Simulation summary

When orthorhombic IrMgNaO₄ (Imma) is calculated with r²SCAN shifted to the HSE06 gap, the refractive index at long wavelengths is 2.20, the electronic permittivity is 4.83, the refractive index at 589 nm is 2.44, the birefringence at long wavelengths is 0.449, the birefringence at 589 nm is 0.654 and the onset of direct absorption at 1 per μm is 2.26 eV.

When orthorhombic ScYBa₂Te₅ (Cmc2₁) is calculated with r²SCAN+rVV10 shifted to the HSE06 gap, the refractive index at long wavelengths is 2.72, the electronic permittivity is 7.38, the refractive index at 589 nm is 3.22, the birefringence at long wavelengths is 0.092, the birefringence at 589 nm is 0.172 and the onset of direct absorption at 1 per μm is 2.16 eV.

We ran r²SCAN+rVV10 shifted to the HSE06 gap on monoclinic KO₂F₂ (C2/m) and found that its refractive index at long wavelengths is 1.95, its electronic permittivity is 3.82, its refractive index at 589 nm is 2.60, its birefringence at long wavelengths is 1.235, its birefringence at 589 nm is 2.430 and its onset of direct absorption at 1 per μm is 2.36 eV.

We ran r²SCAN+rVV10 shifted to the HSE06 gap on monoclinic Tl₂Rb₂GeO₄ (P2₁/m) and found that its refractive index at long wavelengths is 2.16, its electronic permittivity is 4.67, its refractive index at 589 nm is 2.35, its birefringence at long wavelengths is 0.103, its birefringence at 589 nm is 0.170 and its onset of direct absorption at 1 per μm is 2.74 eV.